Computed values

Hf2ZrCN2 (I4mm) by vdW-DF-cx -> unit cell volume 143.3 Å³, number of atoms in the cell 12
Sr4Ga3Si (Pmm2) by PBEsol -> unit cell volume 236.2 Å³, number of formula units Z 1
antiperovskite Ti3AlN by WC -> unit cell volume 68.44 Å³, number of formula units Z 1, volume per atom 13.69 Å³
monoclinic ZnAs2 by r²SCAN+rVV10 -> unit cell volume (Z = 8) 550.6 Å³
TaZr2W2Mo (Amm2) by LDA -> unit cell volume 206.3 Å³, number of formula units Z 2
CsLaTe2 (R-3m) by r²SCAN+rVV10 -> unit cell volume (hexagonal axes, 12 atoms) 514.3 Å³
PtGe (P63/mmc) by r²SCAN -> unit cell volume (4 atoms) 68.52 Å³
Pd2AuMg (P42/mmc) by PBEsol -> unit cell volume 249.5 Å³, number of atoms in the cell 16
Y2ScZn (P4mm) by LDA -> unit cell volume 93.86 Å³, number of atoms in the cell 4, volume per atom 23.46 Å³
MgZrNi4 (F-43m) by SevenNet-l3i5 (machine-learned potential) -> unit cell volume 324.4 Å³, number of formula units Z 4
ordered Sn0.125Ge0.25Si0.625 (P-42m) by PBEsol -> unit cell volume (8 atoms) 178.1 Å³
ordered WS0.75SeTe0.25 (P3m1) by GFN1-xTB (tight binding) -> unit cell volume 217.4 Å³, number of atoms in the cell 12